Crystal	Symmetry	Method	Remark	Magnetic moment per formula unit [μB]
ScPdB	P-62m	DFT (r2SCAN)	-	0.00
Pt₂BrCl₃	P1	r2SCAN+D4	-	0.00
Rb₂PdAs₂	Cmcm	r2SCAN+rVV10	-	0.00
Si5C2O14	P-4n2	PBE0	-	0.00
CrFeIr₂	Pmmm	PBEsol+SOC	doubtful; other calculations of this phase find no net moment	1.54
tungsten oxytrichloride	P4̄2₁m	r2SCAN+U+rVV10	the magnetic order is undecided	0.00
MnS2	P-3m1	LAK	other calculations of this phase find no net moment	3.00
C₂₀H₃₆Cl₂CuN₁₂O₈	P1̄	r2SCAN+rVV10	-	1.00
PrPt6B2	P6/mmm	DFT (r2SCAN)	4f moments left out	0.00
Zn₄Sn₃MoP₁₆O₄₈	P1	DFT (r2SCAN)	the magnetic order is undecided	4.00
RhNbO₄	C2/m	DFT (r2SCAN)	-	0.00
CuAlF₅	C2/c	r2SCAN+U	-	0.00
thallium(III) selenide	R3̄m	r2SCAN+rVV10	-	0.00
SrSiAs₂	I4̄2d	HSE06+D3	-	0.00
SrCaScIrO₆	F4̄3m	LAK	another spin order may be lower	2.0
β1-PdZn	-	DFT (r2SCAN)	-	0.00
Hg3Te2S	P-4m2	r2SCAN+rVV10	-	0.00
Gd₃AgO₆	P1̄	DFT (r2SCAN)	-	0.00
Sc₃MnN	R3̄c	MVS	another spin order may be lower	4.60
monoclinic wolframite scandium niobate	-	hybrid DFT (HSE06)	-	0.00
ZnNi₂O₄	I4₁/amd	r2SCAN+U	-	2.00
MnPd	Pm3̄m	vdW-DF3-opt2	in its own antiferromagnetic order	0.00
CsBaPS₄	Pnma	r2SCAN+rVV10	-	0.00
Tc2SeS3	P-1	DFT (r2SCAN)	-	0.00